Calculated properties

(10-11)-oriented Cs₂Pt(BrO₃)₆ surface (space group R-3) by DFT (r2SCAN) → adsorption energy E_ads of H₂O on a surface metal or metalloid cation -0.52 eV, adsorption energy E_ads of CO on a surface metal or metalloid cation -0.13 eV, CO adsorption energy minus H₂O adsorption energy on a metal/metalloid cation 0.39 eV
Sc₃HfZn₄ (space group P4/mmm) by MACE-MPA-0 (machine-learned potential) → bulk modulus K 70 GPa